{"formula": "Sr3Al2P4", "sg": "No. 15", "case": "P antisite on the Al site", "xc": "DFT-HSE06", "transition level above valence band (+2/0) [eV]": 0.81, "transition level below conduction band (+2/0) [eV]": 1.17, "transition level above valence band (0/-2) [eV]": 1.64, "transition level below conduction band (0/-2) [eV]": 0.34}
{"formula": "Mg3WO6", "sg": "No. 148", "case": "vacant O site, 18f (0.02, 0.2, 0.4)", "xc": "r2SCAN with HSE06 band edges", "remark": "further charges may be stable", "transition level above valence band (+2/+1) [eV]": 3.79, "transition level below conduction band (+2/+1) [eV]": 1.02, "transition level above valence band (+1/0) [eV]": 4.16, "transition level below conduction band (+1/0) [eV]": 0.65}
{"formula": "AgMg2InS4", "sg": "No. 121", "case": "vacant S site", "xc": "r2SCAN with HSE06 band edges", "remark": "further charges may be stable", "transition level above valence band (+2/0) [eV]": 1.07, "transition level below conduction band (+2/0) [eV]": 1.75}
{"formula": "Ruddlesden-Popper K3Zn2F7", "case": "vacant K site, 4e site (0, 0, 0.18)", "xc": "r2SCAN with HSE06 band edges", "remark": "further charges may be stable", "transition level above valence band (0/-1) [eV]": 1.50, "transition level below conduction band (0/-1) [eV]": 5.12}
{"formula": "Lu3Ga5O12 garnet", "case": "vacant Lu site", "xc": "r2SCAN with HSE06 band edges", "transition level above valence band (-2/-3) [eV]": 2.20, "transition level below conduction band (-2/-3) [eV]": 3.01}
{"formula": "C14H11LiO4", "sg": "No. 2", "case": "vacant H site, site multiplicity 2, Wyckoff letter i, coordinates 0.03, 0.44, 0.92", "xc": "r2SCAN+rVV10 with HSE06 band edges", "transition level above valence band (+1/0) [eV]": 0.08, "transition level below conduction band (+1/0) [eV]": 4.36, "transition level above valence band (0/-1) [eV]": 4.23, "transition level below conduction band (0/-1) [eV]": 0.21}
{"formula": "GaN (gallium nitride)", "case": "pair made of Be incorporated on the Ga sublattice and Be incorporated on the Ga sublattice", "xc": "DFT-HSE06", "remark": "the host may rearrange around Be_Ga–Be_Ga(+1)", "transition level above valence band (+1/-1) [eV]": 0.61, "transition level below conduction band (+1/-1) [eV]": 2.59}
{"formula": "monoclinic hafnium oxide", "case": "pair made of Sc incorporated on the Hf sublattice and Mg incorporated on the Hf sublattice", "xc": "PBE0", "transition level above valence band (0/-1) [eV]": 1.37, "transition level above valence band (-1/-3) [eV]": 2.03}
{"formula": "ordered Cd0.8Zn0.2S", "sg": "No. 160", "case": "In incorporated on the Cd sublattice, 3a position with (x, y, z) = (0, 0, 0.4)", "xc": "DD-RSH-CAM", "transition level above valence band (+1/0) [eV]": 2.75, "transition level below conduction band (+1/0) [eV]": 0.03}
{"formula": "Zr3N4", "sg": "Pnma", "case": "Zr vacancy, site 4c at 0.23 0.25 0.85", "xc": "DFT-HSE06", "transition level above valence band (+2/-4) [eV]": 0.80, "transition level below conduction band (+2/-4) [eV]": 1.19}
{"formula": "cubic cadmium sulfide", "sg": "No. 216", "case": "W in an interstitial position", "xc": "r2SCAN with HSE06 band edges", "remark": "further charges may be stable", "transition level above valence band (+4/+3) [eV]": 0.89, "transition level below conduction band (+4/+3) [eV]": 1.22, "transition level above valence band (+2/+1) [eV]": 1.61, "transition level below conduction band (+2/+1) [eV]": 0.50}
{"formula": "CaIn2S4", "sg": "Cccm", "case": "Ca on In's site", "xc": "DFT-HSE06", "transition level above valence band (+1/-1) [eV]": 0.75, "transition level below conduction band (+1/-1) [eV]": 2.35}